DFT results

Compound & Symmetry & System & Functional & Result \\
\hline
monoclinic CaCuAuSn2 & P2/m & SL with (m, n) = (1, 1) & r2SCAN meta-GGA & atomic volume 22.9 Å3/atom \\
orthorhombic nickel diphosphide & Pnma & - & r2SCAN meta-GGA & magnetization M 0.00 μ_B/atom \\
tetragonal Mg3Ag2In & P4/mmm & - & r2SCAN meta-GGA & Ag-4d N(EF) per eV per Ag atom 0.027; In-5s N(EF) per eV per In atom 0.12; In-5p N(EF) per eV per In atom 0.42 \\
tetragonal NdNiO2 & P4/mmm & - & r2SCAN+U & optical reflectivity R at 450 nm 22 %; optical reflectivity R at 550 nm 19 %; optical reflectivity R at 633 nm 16 %; optical reflectivity R at 650 nm 16 % \\
monoclinic CuNiMnTe3 & P21/m & - & r2SCAN+rVV10 & Cu-3d N(EF) per eV per Cu atom 0.20; Ni-3d N(EF) per eV per Ni atom 0.55; Mn-3d N(EF) per eV per Mn atom 0.25; Te-5s N(EF) per eV per Te atom 0.008; Te-5p N(EF) per eV per Te atom 0.47 \\
scheelite-type dysprosium vanadate & - & temperature: 600 K & r2SCAN meta-GGA & median mean free path of heat-carrying phonons 15 nm; median group velocity of heat-carrying phonons 2.9 km/s; median τ of heat-carrying phonons 4.1 ps \\
SrCdMnF6 & P42nm & - & r2SCAN+U shifted to the HSE06 gap & direct absorption onset at α = 1 μm⁻¹ 4.96 eV; computed E_onset − Eg 1.00 eV; direct absorption onset at α = 10 μm⁻¹ 7.62 eV; direct absorption coefficient at 589 nm 0.00 per μm; ideal solar cell efficiency for a 0.5 μm thick absorber with direct absorption only 0.0 % \\
orthorhombic Zr6Zn5Ga & Immm & - & r2SCAN meta-GGA & electronic density of states at the Fermi level N(EF) 0.53 per eV per atom \\